CrMgYS$_4$ (Imma) was studied in r²SCAN, where its mean Cr spin magnetic moment including the spin polarization it induces equals 3 Bohr magnetons. Within r²SCAN, Hf$_2$CrNa$_2$S$_6$ (C2/m) is found to have a mean Cr spin magnetic moment including the spin polarization it induces of 4 Bohr magnetons. RuMgNd$_2$O$_6$ (P2$_1$/c) was studied in r²SCAN, where its mean Ru spin magnetic moment including the spin polarization it induces equals 2 Bohr magnetons. Within r²SCAN+U, V$_2$HfBa$_3$O$_9$ (C2) is found to have a mean V spin magnetic moment including the spin polarization it induces of 1 Bohr magnetons. Within r²SCAN, RuBiO$_4$ (P2$_1$/c) is found to have a mean Ru spin magnetic moment including the spin polarization it induces of 2.44 Bohr magnetons. Within r²SCAN+U+rVV10, Mn$_5$NiBr$_{12}$ (C2/m) is found to have a mean Ni spin magnetic moment including the spin polarization it induces of 2 Bohr magnetons. PtPdMnO$_6$ (P-31c) was studied in r²SCAN, where its mean Mn spin magnetic moment including the spin polarization it induces equals 3 Bohr magnetons. LaSc5Zn6 (Immm) was studied in r²SCAN, where its mean La spin magnetic moment including the spin polarization it induces equals 0.28 Bohr magnetons. Within r²SCAN, RhVNb$_6$ (Pm-3) is found to have a mean V spin magnetic moment including the spin polarization it induces of 1.82 Bohr magnetons. CoSiF6·6H2O (P-1) was studied in r²SCAN+U+rVV10, where its mean Co spin magnetic moment including the spin polarization it induces equals 3 Bohr magnetons. RuHgCl$_6$ (C2/m) was studied in r²SCAN+rVV10, where its mean Ru spin magnetic moment including the spin polarization it induces equals 2 Bohr magnetons. Within r²SCAN+U, NiCsAsO$_4$ (R-3) is found to have a mean Ni spin magnetic moment including the spin polarization it induces of 2 Bohr magnetons. Within r²SCAN+U, MnSb2O6Se (C2/c) is found to have a mean Mn spin magnetic moment including the spin polarization it induces of 5 Bohr magnetons. Within r²SCAN+U+rVV10, SnCu$_2$RbCl$_8$ (P-1) is found to have a mean Cu spin magnetic moment including the spin polarization it induces of 0.50 Bohr magnetons. CrRbP$_2$S$_7$ (C2) was studied in r²SCAN, where its mean Cr spin magnetic moment including the spin polarization it induces equals 3 Bohr magnetons. Within r²SCAN+U, CoSrF$_6$ (C2/m) is found to have a mean Co spin magnetic moment including the spin polarization it induces of 1 Bohr magnetons. V$_2$MgO$_2$F$_6$ (C2) was studied in r²SCAN+U, where its mean V spin magnetic moment including the spin polarization it induces equals 1 Bohr magnetons. Within r²SCAN+U, CoLiPO$_4$ (C2/c) is found to have a mean Co spin magnetic moment including the spin polarization it induces of 3 Bohr magnetons.